rhombohedral strontium promethium sulfide (SrPm<sub>4</sub>S<sub>5</sub>) (R-3m) / r²SCAN / volume of the conventional unit cell (hexagonal axes, Z = 3): 718.2 Å³
orthorhombic titanium zirconium carbide (TiZr<sub>2</sub>C<sub>2</sub>) (Immm) / SevenNet-0 (machine-learned potential) / cell volume V: 146.6 Å³ / number of atoms in the cell: 10
AlGaSb2 (P-4m2) / r²SCAN / unit cell volume: 116.3 Å³ / number of formula units Z: 1
tetragonal cobalt zirconium germanide (Co<sub>2</sub>ZrGe<sub>2</sub>) (I4/mmm) / HSE / unit cell volume (Z = 2): 142.1 Å³
trigonal tin(IV) oxide (P3<sub>1</sub>21) / GGA-PBEsol / cell volume V: 148.1 Å³ / number of formula units Z: 3
monoclinic GaGeN<sub>3</sub>Zn (Cc) / HSE / unit-cell volume: 273.4 Å³ / number of atoms in the cell: 24
BaIn2Po4 (I422) / r2SCAN+rVV10 / conventional cell volume (Z = 2): 554.7 Å³
rhombohedral tantalum aluminum carbide (Ta<sub>5</sub>Al<sub>2</sub>C<sub>3</sub>) (R-3m) / MACE-MPA-0 (machine-learned potential) / volume of the unit cell (hexagonal axes, Z = 3): 409.2 Å³
rhombohedral lead scandium sulfide (PbScS<sub>3</sub>) (R-3) / r²SCAN / unit-cell volume (hexagonal axes, Z = 6): 788.7 Å³ / volume per atom: 26.29 Å³
monoclinic Br<sub>2</sub>ISc<sub>2</sub> (C2/m) / r2SCAN+rVV10 / cell volume V: 599.4 Å³ / number of atoms in the cell: 20 / volume per atom: 29.97 Å³
orthorhombic MnFe<sub>3</sub>Co<sub>2</sub>Ni<sub>2</sub> intermetallic (C222) / GGA-PBEsol (remark: doubtful) / volume of the unit cell (Z = 2): 169.8 Å³ / volume per atom: 10.61 Å³
tetragonal MnO<sub>6</sub>SbSr<sub>2</sub> (I4/m) / r2SCAN+U / cell volume: 249.8 Å³ / number of formula units Z: 2
hexagonal YNi<sub>3</sub>Cu<sub>2</sub> intermetallic (P6/mmm) / HSE / cell volume: 83.18 Å³ / number of atoms in the cell: 6 / volume per atom: 13.86 Å³
monoclinic yttrium scandium gallium nitride (Y<sub>3</sub>Sc<sub>2</sub>GaN<sub>6</sub>) (C2/m) / r²SCAN / unit cell volume (24 atoms): 307.5 Å³
orthorhombic LiCuBe intermetallic (Imma) / r²SCAN / volume of the unit cell: 138.4 Å³ / number of atoms in the cell: 12 / volume per atom: 11.53 Å³
tetragonal calcium wolframate (I4<sub>1</sub>/a) / r2SCAN+D3 / cell volume (Z = 4): 307.4 Å³
YZnAl (Imm2) / N12 / volume of the unit cell (Z = 4): 241.2 Å³
Ba2Sr6Mg (P-6m2) / r²SCAN / cell volume V (9 atoms): 499.3 Å³
orthorhombic HfIrZn intermetallic (Cmcm) / r²SCAN / conventional cell volume (Z = 4): 200.0 Å³
tetragonal As<sub>2</sub>S<sub>2</sub>Te (I4<sub>1</sub>md) / MACE-MPA-0+D3(BJ) (machine-learned potential) / cell volume (20 atoms): 525.7 Å³
orthorhombic Fe<sub>2</sub>Co<sub>2</sub>PdNi<sub>3</sub> intermetallic (Pmm2) / EAM (force field) / unit cell volume (8 atoms): 93.95 Å³ / volume per atom: 11.74 Å³
monoclinic ruthenium iridium selenide (RuIrSe<sub>4</sub>) (P2<sub>1</sub>/m) / r2SCAN+rVV10 / unit-cell volume: 458.9 Å³ / number of atoms in the cell: 24
monoclinic As<sub>3</sub>Ga<sub>4</sub>N (Cm) / r²SCAN / conventional cell volume (Z = 2): 311.5 Å³
InN (P63/mmc) / LDA / unit cell volume: 50.49 Å³ / number of atoms in the cell: 4